{"formula": "LiSb2", "sg": "Fm-3m", "xc": "r2SCAN", "ρ_calc [g/cm^3]": 5.72, "E_hull (compound itself excluded from the hull) [meV per atom]": 146, "E_coh per atom [eV/atom]": 2.41, "total density of states (TDOS) at EF [per eV per atom]": 0.37}
{"formula": "Cs2MnVI6", "sg": "Fm-3m", "xc": "r2SCAN+U+rVV10", "ρ_calc [g/cm^3]": 4.90, "E_hull (compound itself excluded from the hull) [meV per atom]": 61}
{"formula": "Zr4MoSiB2", "sg": "I4/mcm", "xc": "r2SCAN", "ρ_calc [g/cm^3]": 6.55, "E_hull (compound itself excluded from the hull) [meV per atom]": 47, "E_coh per atom [eV/atom]": 6.37, "total density of states (TDOS) at EF [per eV per atom]": 0.67}
{"formula": "LiMgGaF6", "sg": "P4_2nm", "xc": "r2SCAN", "ρ_calc [g/cm^3]": 3.78, "E_hull (compound itself excluded from the hull) [meV per atom]": -19, "E_coh per atom [eV/atom]": 4.57}
{"formula": "BaTl6", "sg": "R-3", "xc": "r2SCAN", "ρ_calc [g/cm^3]": 10.14, "E_hull (compound itself excluded from the hull) [meV per atom]": 61, "E_coh per atom [eV/atom]": 2.25, "total density of states (TDOS) at EF [per eV per atom]": 0.62}
{"formula": "Ho4OsZn3", "sg": "P4/mmm", "xc": "r2SCAN", "ρ_calc [g/cm^3]": 10.21, "E_hull (compound itself excluded from the hull) [meV per atom]": 26, "total density of states (TDOS) at EF [per eV per atom]": 0.65}
{"formula": "Sr3CuZnP3", "sg": "R3", "xc": "r2SCAN+rVV10", "ρ_calc [g/cm^3]": 4.25, "E_coh per atom [eV/atom]": 3.79}
{"formula": "Y5AgSn3", "sg": "P6_3/mcm", "xc": "r2SCAN", "ρ_calc [g/cm^3]": 6.23, "E_hull (compound itself excluded from the hull) [meV per atom]": 18, "E_coh per atom [eV/atom]": 4.46, "total density of states (TDOS) at EF [per eV per atom]": 0.65}
{"formula": "CsAgFe2Te4", "sg": "P2", "xc": "r2SCAN+rVV10", "ρ_calc [g/cm^3]": 4.95, "E_hull (compound itself excluded from the hull) [meV per atom]": 53, "E_coh per atom [eV/atom]": 3.33}
{"formula": "LaPuZn2", "sg": "P4/mmm", "xc": "r2SCAN", "ρ_calc [g/cm^3]": 8.69, "E_coh per atom [eV/atom]": 2.81, "total density of states (TDOS) at EF [per eV per atom]": 0.882}
{"formula": "PbSnF8", "sg": "Pmma", "xc": "r2SCAN+rVV10", "ρ_calc [g/cm^3]": 6.49, "E_hull (compound itself excluded from the hull) [meV per atom]": 3, "E_coh per atom [eV/atom]": 3.75}
{"formula": "LuCoAl", "sg": "R-3m", "case": "spin-paired calculation", "xc": "r2SCAN", "ρ_calc [g/cm^3]": 8.87, "E_coh per atom [eV/atom]": 4.55, "total density of states (TDOS) at EF [per eV per atom]": 0.646}
{"formula": "Ir2Sb", "sg": "Fm-3m", "xc": "PBEsol", "ρ_calc [g/cm^3]": 15.56, "average nearest-neighbour interatomic distance [Å]": 2.598, "lattice parameter a [Å]": 6.001, "⟨d⟩ from the Sb site to its 8 NNs [Å]": 2.598}
{"formula": "CaAg10P2", "sg": "I4/mmm", "xc": "r2SCAN", "ρ_calc [g/cm^3]": 8.43, "E_coh per atom [eV/atom]": 3.07, "total density of states (TDOS) at EF [per eV per atom]": 0.268}
{"formula": "BiBO3", "sg": "P2_1/c", "xc": "r2SCAN+rVV10", "ρ_calc [g/cm^3]": 6.92, "E_hull (compound itself excluded from the hull) [meV per atom]": 15, "E_coh per atom [eV/atom]": 5.51}
{"formula": "Mn2AsF", "sg": "P4/mmm", "xc": "r2SCAN", "ρ_calc [g/cm^3]": 5.29, "E_coh per atom [eV/atom]": 3.71, "total density of states (TDOS) at EF [per eV per atom]": 0.08}